Calculated properties

Within r²SCAN+rVV10, La4Bi2Sb [I-42d, #122] is found to have a mean Bader effective charge QB of La of 1.29 e, a mean Bader effective charge QB of Bi of -1.68 e and a mean Bader effective charge QB of Sb of -1.80 e.
Within r2SCAN, margarosanite (Ca2PbSi3O9) (T = 300 K) is found to have an ω at 50% κph accumulation of 42 cm⁻¹ and an ω at 90% κph accumulation of 239 cm⁻¹.
Ba2Pt6InSi [C2/m] was studied in r2SCAN, where its rigidity modulus equals 32.6 GPa, its modulus of elasticity equals 88.2 GPa, its Poisson ratio (ν) equals 0.35, its volumetric mass density equals 11.7 g cm⁻³, its bulk modulus (K) equals 98.3 GPa and its universal elastic anisotropy index equals 0.41.
Within HSE06, N_O in KScO2 [R-3m, #166] (remark: further charges may be stable) is found to have a charge-state transition level (3+/2+) referenced to the VBM of 0.29 eV, a charge-state transition level (3+/2+) under the CBM of 5.07 eV, a charge-state transition level (2+/0) referenced to the VBM of 1.32 eV, a charge-state transition level (2+/0) under the CBM of 4.04 eV, a charge-state transition level (0/-) referenced to the VBM of 2.19 eV and a charge-state transition level (0/-) under the CBM of 3.17 eV.
Within PBEsol, Cu2SiTe3 [Fdd2, #43] is found to have a lowest optical phonon frequency at Γ (imaginary shown as negative) of 34.99 cm⁻¹.
La3Au2Sb3 [P6_3/mmc, #194] was studied in r²SCAN+rVV10, where its plasma frequency ωp equals 0.52 eV, its r.m.s. Fermi speed equals 2.36 ×10⁵ m/s, its product of electrical resistivity ρ and carrier mean free path λ equals 496 ×10⁻¹⁶ Ω m², its lowest free-carrier plasma energy equals 0.22 eV, its largest principal value of ωp equals 0.62 eV and its electrical resistivity times electron mean free path (ρ·λ) for transport along the best axis equals 371 ×10⁻¹⁶ Ω m².
HfVO4 [P2/c, #13] was studied in r²SCAN+U, where its bulk elastic modulus equals 245 GPa.
Within PET-OMAD-S (machine-learned potential), HfVB2 [Amm2] is found to have a lowest optical phonon frequency at Γ (imaginary shown as negative) of 221.6 cm⁻¹.